{"formula": "Sc2Co2Zn", "sg": "C2/c", "xc": "r²SCAN", "shortest Co–Co bond length [Å]": 2.21, "nearest-neighbour bond length d(Co–Zn) [Å]": 2.47, "nearest-neighbour bond length d(Sc–Co) [Å]": 2.65}
{"formula": "C5H11F4N2P", "sg": "P-1", "xc": "r2SCAN+rVV10", "nearest-neighbour bond length d(C–H) [Å]": 1.08, "nearest-neighbour bond length d(C–N) [Å]": 1.33, "nearest-neighbour bond length d(H–P) [Å]": 1.39, "nearest-neighbour bond length d(P–F) [Å]": 1.64}
{"formula": "Zr4CoBi", "sg": "P2_1/m, No. 11", "xc": "r²SCAN", "nearest-neighbour bond length d(Zr–Co) [Å]": 2.45, "nearest-neighbour bond length d(Zr–Bi) [Å]": 3.01}
{"formula": "BaRhTeO6", "sg": "P312", "xc": "r²SCAN", "nearest-neighbour bond length d(Te–O) [Å]": 1.95, "nearest-neighbour bond length d(Rh–O) [Å]": 2.00, "nearest-neighbour bond length d(Ba–O) [Å]": 2.69}
{"formula": "ε-zirconium(II) hydride", "sg": "I4/mmm, No. 139", "xc": "r²SCAN", "nearest-neighbour bond length d(Zr–H) [Å]": 2.08}
{"formula": "carlfriesite (CaTe3O8)", "xc": "r²SCAN", "nearest-neighbour bond length d(Te–O) [Å]": 1.89, "nearest-neighbour bond length d(Ca–O) [Å]": 2.37}
{"formula": "3BS (Pb4O2(SO4)(OH)2)", "xc": "r2SCAN+rVV10", "nearest-neighbour bond length d(H–O) [Å]": 0.97, "nearest-neighbour bond length d(S–O) [Å]": 1.48, "nearest-neighbour bond length d(Pb–O) [Å]": 2.25}
{"formula": "ScZr2InB", "sg": "P4/mmm, No. 123", "xc": "r²SCAN", "nearest-neighbour bond length d(Sc–B) [Å]": 2.32, "nearest-neighbour bond length d(Zr–B) [Å]": 2.33, "nearest-neighbour bond length d(Zr–In) [Å]": 3.29}
{"formula": "PdCuIn", "sg": "I4mm", "xc": "r²SCAN", "nearest-neighbour bond length d(Pd–Cu) [Å]": 2.69, "nearest-neighbour bond length d(Cu–In) [Å]": 2.75}
{"formula": "D03-ordered Fe3Co", "xc": "r²SCAN", "nearest-neighbour bond length d(Fe–Co) [Å]": 2.46, "shortest Fe–Fe bond length [Å]": 2.46}
{"formula": "CoSi64", "sg": "R-3m, No. 166", "xc": "r²SCAN", "nearest-neighbour bond length d(Co–Si) [Å]": 2.32, "shortest Si–Si bond length [Å]": 2.33}
{"formula": "KW2O5(AsO4)", "sg": "P2_12_12_1, No. 19", "xc": "r²SCAN", "nearest-neighbour bond length d(As–O) [Å]": 1.66, "nearest-neighbour bond length d(W–O) [Å]": 1.71, "nearest-neighbour bond length d(K–O) [Å]": 2.64}
{"formula": "CrMnB2", "sg": "Amm2, No. 38", "xc": "r²SCAN", "shortest B–B bond length [Å]": 1.78, "nearest-neighbour bond length d(Cr–B) [Å]": 2.16, "nearest-neighbour bond length d(Mn–B) [Å]": 2.17}
{"formula": "Ba2PCl", "sg": "R-3m, No. 166", "xc": "r2SCAN+rVV10", "nearest-neighbour bond length d(Ba–P) [Å]": 3.17, "nearest-neighbour bond length d(Ba–Cl) [Å]": 3.37}
{"formula": "CsAgCaCl4", "sg": "P2_1/m, No. 11", "xc": "r2SCAN+rVV10", "nearest-neighbour bond length d(Ag–Cl) [Å]": 2.52, "nearest-neighbour bond length d(Ca–Cl) [Å]": 2.68, "nearest-neighbour bond length d(Cs–Cl) [Å]": 3.28}
{"formula": "NpCo2GeC", "sg": "Cmcm, No. 63", "xc": "r²SCAN", "nearest-neighbour bond length d(Co–C) [Å]": 1.76, "nearest-neighbour bond length d(Co–Ge) [Å]": 2.39, "nearest-neighbour bond length d(Np–C) [Å]": 2.60}
{"formula": "Sc5TeSe4", "sg": "Immm, No. 71", "xc": "r²SCAN", "nearest-neighbour bond length d(Sc–Se) [Å]": 2.68, "nearest-neighbour bond length d(Sc–Te) [Å]": 2.78}
{"formula": "Ce2RuAl", "sg": "P6_3cm, No. 185", "xc": "r²SCAN", "nearest-neighbour bond length d(Ce–Ru) [Å]": 2.34, "nearest-neighbour bond length d(Ru–Al) [Å]": 2.67}
{"formula": "Hf3NiPd2Al3", "sg": "P-62m, No. 189", "xc": "r²SCAN", "nearest-neighbour bond length d(Ni–Al) [Å]": 2.45, "nearest-neighbour bond length d(Pd–Al) [Å]": 2.72, "nearest-neighbour bond length d(Hf–Pd) [Å]": 2.78}
{"formula": "TbRhSn", "sg": "P-62m, No. 189", "xc": "r²SCAN", "nearest-neighbour bond length d(Rh–Sn) [Å]": 2.75, "nearest-neighbour bond length d(Tb–Rh) [Å]": 2.99}
{"formula": "Ba6Co6O16F", "sg": "Cm, No. 8", "xc": "r2SCAN+U", "nearest-neighbour bond length d(Co–O) [Å]": 1.77, "nearest-neighbour bond length d(Ba–F) [Å]": 2.63, "nearest-neighbour bond length d(Ba–O) [Å]": 2.70}
{"formula": "V2MoB4", "sg": "Immm, No. 71", "xc": "r²SCAN", "shortest B–B bond length [Å]": 1.79, "nearest-neighbour bond length d(V–B) [Å]": 2.21, "nearest-neighbour bond length d(Mo–B) [Å]": 2.34}
{"formula": "KTl3Ce2Se6", "sg": "C2/m", "xc": "r2SCAN+rVV10", "nearest-neighbour bond length d(Ce–Se) [Å]": 2.69, "nearest-neighbour bond length d(Tl–Se) [Å]": 3.14, "nearest-neighbour bond length d(K–Se) [Å]": 3.18}
{"formula": "HfNi5P4", "sg": "Immm, No. 71", "xc": "r²SCAN", "nearest-neighbour bond length d(Ni–P) [Å]": 2.19, "nearest-neighbour bond length d(Hf–P) [Å]": 2.65}
{"formula": "K3Ho3PaS8", "sg": "R-3m, No. 166", "xc": "r2SCAN+rVV10", "nearest-neighbour bond length d(Ho–S) [Å]": 2.73, "nearest-neighbour bond length d(Pa–S) [Å]": 2.74, "nearest-neighbour bond length d(K–S) [Å]": 3.18}
{"formula": "ZrVB4", "sg": "P6/mmm, No. 191", "xc": "r²SCAN", "shortest B–B bond length [Å]": 1.78, "nearest-neighbour bond length d(V–B) [Å]": 2.32, "nearest-neighbour bond length d(Zr–B) [Å]": 2.53}
{"formula": "RhZnSn4", "sg": "I4/mcm, No. 140", "xc": "r²SCAN", "nearest-neighbour bond length d(Rh–Zn) [Å]": 2.82, "nearest-neighbour bond length d(Rh–Sn) [Å]": 2.86}
{"formula": "Sr2Au9Zn3", "sg": "C222, No. 21", "xc": "r²SCAN", "nearest-neighbour bond length d(Au–Zn) [Å]": 2.66, "shortest Zn–Zn bond length [Å]": 2.66, "shortest Au–Au bond length [Å]": 2.79, "nearest-neighbour bond length d(Sr–Au) [Å]": 3.04}
{"formula": "Rb3Pu3SbSe8", "sg": "R-3m, No. 166", "xc": "r2SCAN+rVV10", "nearest-neighbour bond length d(Sb–Se) [Å]": 2.88, "nearest-neighbour bond length d(Pu–Se) [Å]": 2.89, "nearest-neighbour bond length d(Rb–Se) [Å]": 3.42}
{"formula": "CsRbNaAs", "sg": "P-3m1, No. 164", "xc": "r2SCAN+rVV10", "nearest-neighbour bond length d(Na–As) [Å]": 3.12, "nearest-neighbour bond length d(Rb–Na) [Å]": 3.59, "nearest-neighbour bond length d(Cs–As) [Å]": 3.69}
{"formula": "AgAuSn6", "sg": "R-3, No. 148", "xc": "r²SCAN", "nearest-neighbour bond length d(Au–Sn) [Å]": 2.80, "nearest-neighbour bond length d(Ag–Sn) [Å]": 2.84}
{"formula": "Mn2V3W(PO4)6", "sg": "P1, No. 1", "xc": "r2SCAN+U", "nearest-neighbour bond length d(P–O) [Å]": 1.49, "nearest-neighbour bond length d(V–O) [Å]": 1.92, "nearest-neighbour bond length d(W–O) [Å]": 1.92, "nearest-neighbour bond length d(Mn–O) [Å]": 2.17}